DFT results

Calculations on Be₃ZnO₄ (Amm2) with DFT-PBEsol yield a unit-cell volume (Z = 2) of 134.3 Å³.
Calculations on CoNi (R-3m) with DFT-PBEsol yield a unit-cell volume (hexagonal axes, Z = 3) of 62.12 Å³.
With MACE-MPA-0 (machine-learned potential), we obtain for B2 rhodium aluminide a unit cell volume (2 atoms) of 27.03 Å³.
With DFT-PBEsol, we obtain for AgLiCdO₂ (C2/m) a volume of the unit cell of 252.7 Å³ and a number of formula units Z of 4.
With rVV10, we obtain for CeHCl₂ (P6₃/mmc) a conventional cell volume (8 atoms) of 175.2 Å³.
Calculations on W₂GeP (P4mm) with PET-OMAD-S (machine-learned potential) yield a cell volume V of 57.56 Å³ and a number of formula units Z of 1.
Calculations on In2Ga2P3As (P3m1) with PET-MAD-S 1.6 (machine-learned potential) yield a cell volume (8 atoms) of 188.9 Å³ and a volume per atom of 23.61 Å³.
Calculations on Sc₆Fe₂Si (Immm) with DFT (r2SCAN) yield a unit cell volume of 710.6 Å³ and a number of formula units Z of 4.
Calculations on Ba₅Ge₂N₆ (C2/c) with DFT (r2SCAN) yield a unit cell volume (Z = 4) of 1053 Å³.
Calculations on W₂MnSe₄Te₂ (P3m1) with optB88-vdW (remark: not the ground state) yield a unit cell volume (9 atoms) of 206.3 Å³ and a volume per atom of 22.92 Å³.
Calculations on HfTi2N3 (C2/c) with DFT (r2SCAN) yield a conventional cell volume of 492.5 Å³ and a number of atoms in the cell of 48.
With DFT-PBE, we obtain for silver ferrite (Cmcm) a unit cell volume (16 atoms) of 202.5 Å³ and a volume per atom of 12.66 Å³.
Calculations on V₂WB₆ (R-3m) with HISS yield a conventional cell volume (hexagonal axes) of 213.0 Å³ and a number of atoms in the cell of 27.
With hybrid DFT (HSE06), we obtain for MgSbAlTe₄ (I-4) a cell volume (Z = 2) of 493.1 Å³.
Calculations on Si₆CGe₅ (P3m1) with DFT-PBE yield a cell volume V (12 atoms) of 241.8 Å³ and a volume per atom of 20.15 Å³.
Calculations on WMoS4 (P-6m2) with HSE06+D3 yield a unit-cell volume of 100.2 Å³ and a number of formula units Z of 1.
With DFT-PBEsol, we obtain for Pt₅Ag (P4/mmm) a unit-cell volume of 91.47 Å³ and a number of formula units Z of 1.
With hybrid DFT (HSE06), we obtain for KV4O8 (I4/m) a volume of the conventional unit cell (26 atoms) of 290.2 Å³ and a volume per atom of 11.16 Å³.
Calculations on HfZr₂C (C2/c) with MACE-MPA-0 (machine-learned potential) yield a volume of the conventional unit cell (Z = 4) of 298.2 Å³.
Calculations on β-GaSe (P63/mmc) with PBEsol+D3(BJ) yield a volume of the conventional unit cell (Z = 4) of 184.2 Å³.
With BEEF-vdW, we obtain for anatase titanium dioxide (I4₁/amd) a unit cell volume of 141.1 Å³ and a number of formula units Z of 4.
With DFT (r2SCAN), we obtain for Ca₂CuSi (Amm2) a unit cell volume of 193.1 Å³ and a number of atoms in the cell of 8.
With DFT-PBEsol, we obtain for layered hexagonal aluminum nitride a unit cell volume (4 atoms) of 39.08 Å³.
Calculations on MnNbS₂ (R3m) with DFT (r2SCAN) yield a conventional cell volume (hexagonal axes, Z = 3) of 204.2 Å³.
Calculations on Zr2IClBr4 (Amm2) with SCAN+rVV10 yield a volume of the unit cell (16 atoms) of 510.8 Å³ and a volume per atom of 31.92 Å³.
Calculations on neodymium hafnate (Fd-3m) with DFT (r2SCAN) yield a cell volume (Z = 8) of 1215 Å³.
Calculations on PdCr₂Se₄ (Fd-3m) with DFT (r2SCAN) yield a cell volume (56 atoms) of 1160 Å³ and a volume per atom of 20.72 Å³.
Calculations on collinsite (Ca₂Mg(PO₄)₂·2H₂O) with r²SCAN+rVV10 yield a unit cell volume (Z = 1) of 182.2 Å³ and a volume per atom of 9.590 Å³.
Calculations on Ba₂HgS₅ (Pnma) with RPBE yield a cell volume (Z = 4) of 975.0 Å³.
Calculations on Pd₅Cu (P-62m) with DFT-PBEsol yield a volume of the unit cell of 84.92 Å³, a number of atoms in the cell of 6 and a volume per atom of 14.15 Å³.
Calculations on Ti2NiH4 (I4/mmm) with DFT-PBE yield a volume of the conventional unit cell (Z = 2) of 104.6 Å³.
With DFT (r2SCAN), we obtain for VIrO4 (Cmmm) a unit cell volume of 122.9 Å³ and a number of atoms in the cell of 12.